Simulation summary

Li2Ce4N4Se3 in R3m by r2SCAN+rVV10 → volume of the unit cell (hexagonal axes, Z = 3) 701.6 Å³, volume per atom 17.99 Å³
silver bismuth oxide Ag4Bi2O5 in Pmm2, No. 25 by r2SCAN meta-GGA → cell volume 167.1 Å³, number of atoms in the cell 11, volume per atom 15.19 Å³
PdGe32Si31 in P-43m, No. 215 by r2SCAN meta-GGA → volume of the unit cell 1366 Å³, number of atoms in the cell 64
wurtzite AlP in P63mc, No. 186 by SevenNet-l3i5 (machine-learned potential) → unit-cell volume (Z = 2) 83.45 Å³, volume per atom 20.86 Å³
TaMo8 in I4/mmm by DFT (PBEsol) → unit-cell volume (18 atoms) 279.7 Å³
Pt4Ge4Te3S in R3, No. 146 by r2SCAN+SOC → unit cell volume (hexagonal axes) 718.2 Å³, number of formula units Z 3, volume per atom 19.95 Å³
AlGa4As2Sb3 in P1, No. 1 by r2SCAN meta-GGA → unit cell volume 263.4 Å³, number of formula units Z 1
GaInZnSe2S2 in C2, No. 5 by r2SCAN meta-GGA → unit cell volume (Z = 2) 341.7 Å³
spinel In2MgSe4 by HSE06 hybrid DFT → unit cell volume (Z = 8) 1453 Å³
KAsTeS in Cc, No. 9 by r2SCAN+rVV10 → volume of the unit cell 494.4 Å³, number of atoms in the cell 16, volume per atom 30.90 Å³
SnP2Se6 in R3, No. 146 by r2SCAN+rVV10 → conventional cell volume (hexagonal axes) 703.1 Å³, number of atoms in the cell 27
ScTaPd6 intermetallic in P4/mmm, No. 123 by CHGNet 0.3.0 (machine-learned potential) → volume of the unit cell 127.1 Å³, number of atoms in the cell 8
Al3CuNiPdZr2Hf in Pm, No. 6 by DFT (PBEsol) → unit cell volume 146.4 Å³, number of formula units Z 1, volume per atom 16.26 Å³
zinc scandium oxide Zn2Sc2O5 in R3m, No. 160 by r2SCAN meta-GGA → unit-cell volume (hexagonal axes, 27 atoms) 329.4 Å³, volume per atom 12.20 Å³
Se4O7 in P21 by r2SCAN meta-GGA → cell volume V (22 atoms) 354.0 Å³
TaPt5Zn intermetallic in P4/mmm, No. 123 by DFT (PBEsol) → unit cell volume 109.8 Å³, number of atoms in the cell 7
platinum nickel boride PtNi2B in Cmcm, No. 63 by r2SCAN+rVV10 → volume of the conventional unit cell (16 atoms) 165.4 Å³
AuInSn intermetallic in P63mc, No. 186 by PET-OMAD-S (machine-learned potential) → volume of the conventional unit cell 142.0 Å³, number of atoms in the cell 6, volume per atom 23.67 Å³
In3PAsSb in Cm by MACE-MPA-0 (machine-learned potential) → unit cell volume 364.7 Å³, number of atoms in the cell 12, volume per atom 30.39 Å³
K8SeS3 in Pm-3m by PET-OMat-S (machine-learned potential) → volume of the conventional unit cell (12 atoms) 428.7 Å³
GaAl2P2As in P3m1, No. 156 by PET-OMAD-S (machine-learned potential) → volume of the unit cell (6 atoms) 126.9 Å³, volume per atom 21.15 Å³
silver selenide Ag2Se in Fm-3m, No. 225 by DFT (PBE) → unit cell volume (12 atoms) 267.2 Å³
cadmium palladium oxide CdPdO3 in Cmcm, No. 63 by r2SCAN+rVV10 → cell volume V (Z = 4) 219.8 Å³
CsTaAs2 in C2/c by r2SCAN meta-GGA → cell volume (Z = 4) 613.3 Å³, volume per atom 38.33 Å³